| Formula | Symmetry | Theory | Result |
|---|---|---|---|
| Ca₃Cu₂Sn₃ | C2/m | DFT-r2SCAN | volume of the conventional unit cell (Z = 2) 387.7 Å³; volume per atom 24.23 Å³ |
| LaAl4 | I4/mmm | DFT-r2SCAN | unit cell volume (Z = 2) 212.2 Å³ |
| VTaO₄ | P4̄m2 | PET-OMat-S (machine-learned potential) | unit cell volume 61.98 Å³; number of atoms in the cell 6; volume per atom 10.33 Å³ |
| Co₄HfAl₃ | Im3̄m | DFT-r2SCAN | unit-cell volume 199.7 Å³; number of formula units Z 2 |
| TlAl₃Te₅ | P2₁ | r²SCAN+rVV10 | unit-cell volume (Z = 2) 599.9 Å³ |
| LaRu3Ge2 | P6/mmm | DFT-r2SCAN | conventional cell volume (6 atoms) 105.2 Å³ |
| TiAg₅ | P4/mmm | DFT-HSE06 | cell volume V 104.9 Å³; number of formula units Z 1 |
| LuAuH₂F₂ | R3m | PBE+D3 | unit cell volume (hexagonal axes) 254.6 Å³; number of atoms in the cell 18 |
| ReO2 | Pa-3 | DFT-PBE | conventional cell volume 123.5 Å³; number of formula units Z 4 |
| ordered KTa₀.₅Nb₀.₅O₃ | P4/mmm | MACE-MPA-0 (machine-learned potential) | volume of the unit cell (10 atoms) 132.2 Å³ |
| NaCrSSe | R3m | PET-OMat-S (machine-learned potential) | unit-cell volume (hexagonal axes) 234.7 Å³; number of formula units Z 3; volume per atom 19.56 Å³ |
| NiAs-type TiSb | P63/mmc | DFT-PBEsol | volume of the unit cell (4 atoms) 86.63 Å³; volume per atom 21.66 Å³ |
| SrWBS₅ | P1̄ | DFT-r2SCAN | cell volume 1446 Å³; number of atoms in the cell 64 |
| MgSc₇ | P6̄m2 | PET-MAD-S 1.6 (machine-learned potential) | cell volume V 198.5 Å³; number of atoms in the cell 8; volume per atom 24.81 Å³ |
| CdHgTe2 | P4/mmm | PW91 | unit-cell volume 115.2 Å³; number of atoms in the cell 4; volume per atom 28.79 Å³ |
| LaRuGe | P4/nmm | DFT-HSE06 | unit cell volume (Z = 2) 132.8 Å³; volume per atom 22.14 Å³ |
| LiLaO₂ | P4/nmm | PET-OMat-S (machine-learned potential) | volume of the unit cell 117.6 Å³; number of atoms in the cell 8 |
| Y4SiC2 | Cmcm | r²SCAN+rVV10 | unit cell volume (Z = 4) 567.8 Å³ |
| CrB-type CaSi | - | DFT-r2SCAN | volume of the conventional unit cell 189.2 Å³; number of atoms in the cell 8 |
| RbKLiBi | P2₁/m | MACE-MPA-0 (machine-learned potential) | conventional cell volume 313.1 Å³; number of formula units Z 2 |
| TiTaMoB₇ | R3̄m | DFT-r2SCAN | unit cell volume (hexagonal axes, Z = 6) 520.2 Å³ |
| Ge3S2Se | I4/mmm | LAK | unit cell volume (Z = 2) 265.7 Å³; volume per atom 22.14 Å³ |
| BaSrTlInI6 | R3 | DFT (LDA) | cell volume V (hexagonal axes, Z = 3) 1337 Å³ |
| RuRh | P4/nmm | DFT-PBEsol | unit cell volume 53.69 Å³; number of atoms in the cell 4; volume per atom 13.42 Å³ |
| Nb3Rh | Pm-3n | r²SCAN+rVV10 | volume of the conventional unit cell 135.3 Å³; number of atoms in the cell 8 |
| K2N2F | C2/m | DFT-PBEsol | unit cell volume 180.7 Å³; number of atoms in the cell 10; volume per atom 18.07 Å³ |
| ordered Cd₀.₅Zn₀.₅Te | P3m1 | PET-OMat-S (machine-learned potential) | conventional cell volume 131.5 Å³; number of atoms in the cell 4 |
| FeGaGe₂ | R3̄m | DFT-r2SCAN | unit cell volume (hexagonal axes) 901.4 Å³; number of atoms in the cell 48 |
| ordered GaP₀.₄As₀.₆ | R3m | r²SCAN+rVV10 | unit-cell volume (hexagonal axes) 645.1 Å³; number of atoms in the cell 30 |
| Ti₃GaC | Cmcm | HSE12 | conventional cell volume (Z = 4) 276.5 Å³; volume per atom 13.82 Å³ |
| MgTaO3 | Pnma | DFT-r2SCAN | cell volume (80 atoms) 880.8 Å³ |
| ZrTiSn | P6̄2m | DFT-PBEsol | volume of the conventional unit cell (9 atoms) 182.6 Å³ |